| Compound | Space group | Theory | Magnetic moment [μB per formula unit] |
|---|---|---|---|
| Ag2B4O7 | #5 | r2SCAN+rVV10 | 0.00 |